[DFT (r2SCAN)] half-Heusler CoTiAs: F_vib(50 K) = 44 meV atom⁻¹, F_vib(100 K) = 42 meV atom⁻¹, F_vib(200 K) = 31 meV atom⁻¹, F_vib(298 K) = 10 meV atom⁻¹, F_vib(600 K) = -94 meV atom⁻¹, F_vib(1000 K) = -291 meV atom⁻¹
[r²SCAN+U] GaMn2ZnO6 [P1]: F_vib(50 K) = 69 meV atom⁻¹, F_vib(100 K) = 68 meV atom⁻¹, F_vib(200 K) = 61 meV atom⁻¹, F_vib(298 K) = 47 meV atom⁻¹, F_vib(600 K) = -31 meV atom⁻¹, F_vib(1000 K) = -190 meV atom⁻¹
[DFT (r2SCAN)] IrCaNaH6 [F-43m]: F_vib(50 K) = 152 meV atom⁻¹, F_vib(100 K) = 151 meV atom⁻¹, F_vib(200 K) = 144 meV atom⁻¹, F_vib(298 K) = 132 meV atom⁻¹, F_vib(600 K) = 72 meV atom⁻¹, F_vib(1000 K) = -50 meV atom⁻¹
[DFT (r2SCAN)] Ti6O13H2 [C2/m]: F_vib(50 K) = 95 meV atom⁻¹, F_vib(100 K) = 94 meV atom⁻¹, F_vib(200 K) = 88 meV atom⁻¹, F_vib(298 K) = 75 meV atom⁻¹, F_vib(1000 K) = -147 meV atom⁻¹
[r²SCAN+rVV10] Y2TeS2 [Immm]: F_vib(50 K) = 31 meV atom⁻¹, F_vib(100 K) = 26 meV atom⁻¹, F_vib(200 K) = 5 meV atom⁻¹, F_vib(298 K) = -27 meV atom⁻¹, F_vib(600 K) = -166 meV atom⁻¹, F_vib(1000 K) = -411 meV atom⁻¹
[DFT (r2SCAN)] Sn2Ba3O7 [I4/mmm]: F_vib(50 K) = 51 meV atom⁻¹, F_vib(100 K) = 49 meV atom⁻¹, F_vib(200 K) = 35 meV atom⁻¹, F_vib(298 K) = 13 meV atom⁻¹, F_vib(600 K) = -93 meV atom⁻¹, F_vib(1000 K) = -291 meV atom⁻¹
[DFT (r2SCAN)] CuMoO4-III [P-1]: F_vib(50 K) = 71 meV atom⁻¹, F_vib(100 K) = 70 meV atom⁻¹, F_vib(200 K) = 61 meV atom⁻¹, F_vib(298 K) = 45 meV atom⁻¹, F_vib(600 K) = -38 meV atom⁻¹, F_vib(1000 K) = -203 meV atom⁻¹
[DFT (r2SCAN)] walstromite (Ca2BaSi3O9): F_vib(50 K) = 82 meV atom⁻¹, F_vib(100 K) = 81 meV atom⁻¹, F_vib(200 K) = 73 meV atom⁻¹, F_vib(298 K) = 57 meV atom⁻¹, F_vib(600 K) = -22 meV atom⁻¹, F_vib(1000 K) = -179 meV atom⁻¹
[r²SCAN+U] SrV2O9P2 [Pnma]: F_vib(50 K) = 87 meV atom⁻¹, F_vib(100 K) = 85 meV atom⁻¹, F_vib(200 K) = 77 meV atom⁻¹, F_vib(298 K) = 63 meV atom⁻¹, F_vib(600 K) = -14 meV atom⁻¹, F_vib(1000 K) = -167 meV atom⁻¹
[DFT (r2SCAN)] edgarbaileyite (Hg6Si2O7): F_vib(50 K) = 58 meV atom⁻¹, F_vib(100 K) = 53 meV atom⁻¹, F_vib(200 K) = 34 meV atom⁻¹, F_vib(298 K) = 6 meV atom⁻¹, F_vib(600 K) = -115 meV atom⁻¹, F_vib(1000 K) = -331 meV atom⁻¹
[DFT (r2SCAN)] ScCuOSe [P4/nmm]: F_vib(50 K) = 43 meV atom⁻¹, F_vib(100 K) = 39 meV atom⁻¹, F_vib(200 K) = 22 meV atom⁻¹, F_vib(298 K) = -4 meV atom⁻¹, F_vib(600 K) = -126 meV atom⁻¹, F_vib(1000 K) = -344 meV atom⁻¹
[r²SCAN+rVV10] ordered Ba0.5Ca0.5Te [R-3m]: F_vib(50 K) = 18 meV atom⁻¹, F_vib(100 K) = 10 meV atom⁻¹, F_vib(200 K) = -19 meV atom⁻¹, F_vib(298 K) = -60 meV atom⁻¹, F_vib(600 K) = -230 meV atom⁻¹, F_vib(1000 K) = -517 meV atom⁻¹
[DFT (r2SCAN)] LiGaCl4 [P21/c]: F_vib(50 K) = 32 meV atom⁻¹, F_vib(100 K) = 27 meV atom⁻¹, F_vib(200 K) = 5 meV atom⁻¹, F_vib(298 K) = -27 meV atom⁻¹, F_vib(600 K) = -167 meV atom⁻¹, F_vib(1000 K) = -413 meV atom⁻¹
[r²SCAN+rVV10] ordered MnSe1.5S0.5 [Pm]: F_vib(50 K) = 34 meV atom⁻¹, F_vib(100 K) = 31 meV atom⁻¹, F_vib(200 K) = 13 meV atom⁻¹, F_vib(298 K) = -15 meV atom⁻¹, F_vib(600 K) = -142 meV atom⁻¹, F_vib(1000 K) = -371 meV atom⁻¹
[DFT (r2SCAN)] Ca2Pd2Ag [Immm]: F_vib(50 K) = 22 meV atom⁻¹, F_vib(100 K) = 16 meV atom⁻¹, F_vib(200 K) = -9 meV atom⁻¹, F_vib(298 K) = -46 meV atom⁻¹, F_vib(600 K) = -202 meV atom⁻¹, F_vib(1000 K) = -470 meV atom⁻¹
[DFT (r2SCAN)] BaCo2Ge2 [I4/mmm]: F_vib(50 K) = 29 meV atom⁻¹, F_vib(100 K) = 25 meV atom⁻¹, F_vib(200 K) = 5 meV atom⁻¹, F_vib(298 K) = -27 meV atom⁻¹, F_vib(600 K) = -166 meV atom⁻¹, F_vib(1000 K) = -410 meV atom⁻¹
[DFT (r2SCAN)] SnNa3Si3O9F [C2/m]: F_vib(50 K) = 81 meV atom⁻¹, F_vib(100 K) = 80 meV atom⁻¹, F_vib(200 K) = 71 meV atom⁻¹, F_vib(298 K) = 56 meV atom⁻¹, F_vib(600 K) = -24 meV atom⁻¹, F_vib(1000 K) = -184 meV atom⁻¹
[r²SCAN+U] denningite-type MnCuTe4O10: F_vib(50 K) = 62 meV atom⁻¹, F_vib(100 K) = 59 meV atom⁻¹, F_vib(200 K) = 47 meV atom⁻¹, F_vib(298 K) = 28 meV atom⁻¹, F_vib(600 K) = -69 meV atom⁻¹, F_vib(1000 K) = -254 meV atom⁻¹
[DFT (r2SCAN)] N-phase NbNaO3: F_vib(50 K) = 63 meV atom⁻¹, F_vib(100 K) = 61 meV atom⁻¹, F_vib(200 K) = 52 meV atom⁻¹, F_vib(298 K) = 34 meV atom⁻¹, F_vib(600 K) = -56 meV atom⁻¹, F_vib(1000 K) = -231 meV atom⁻¹
[DFT (r2SCAN)] NbYO4 [P2/c]: F_vib(50 K) = 69 meV atom⁻¹, F_vib(100 K) = 68 meV atom⁻¹, F_vib(200 K) = 60 meV atom⁻¹, F_vib(298 K) = 44 meV atom⁻¹, F_vib(600 K) = -38 meV atom⁻¹, F_vib(1000 K) = -202 meV atom⁻¹
[DFT (r2SCAN)] H-LaBO3: F_vib(50 K) = 89 meV atom⁻¹, F_vib(100 K) = 87 meV atom⁻¹, F_vib(200 K) = 78 meV atom⁻¹, F_vib(298 K) = 61 meV atom⁻¹, F_vib(600 K) = -22 meV atom⁻¹, F_vib(1000 K) = -183 meV atom⁻¹
[r²SCAN+U] Bi12NiO20 [C2]: F_vib(50 K) = 47 meV atom⁻¹, F_vib(100 K) = 43 meV atom⁻¹, F_vib(200 K) = 25 meV atom⁻¹, F_vib(298 K) = -1 meV atom⁻¹, F_vib(600 K) = -121 meV atom⁻¹, F_vib(1000 K) = -337 meV atom⁻¹
[DFT (r2SCAN)] SrRuVO6 [P3]: F_vib(50 K) = 68 meV atom⁻¹, F_vib(100 K) = 66 meV atom⁻¹, F_vib(200 K) = 56 meV atom⁻¹, F_vib(298 K) = 39 meV atom⁻¹, F_vib(600 K) = -48 meV atom⁻¹, F_vib(1000 K) = -219 meV atom⁻¹
[DFT (r2SCAN)] Ca4GeP4 [P4_2/nmc]: F_vib(50 K) = 36 meV atom⁻¹, F_vib(100 K) = 34 meV atom⁻¹, F_vib(200 K) = 18 meV atom⁻¹, F_vib(298 K) = -7 meV atom⁻¹, F_vib(600 K) = -128 meV atom⁻¹, F_vib(1000 K) = -347 meV atom⁻¹